Simulation summary

Formula  Symmetry  Method  Direction-averaged hole mass from HSE06 [mₑ]
AlCu₂GaTe₄  #82  HSE06 with spin-orbit coupling where it matters, averaged at 300 K, over all directions  0.45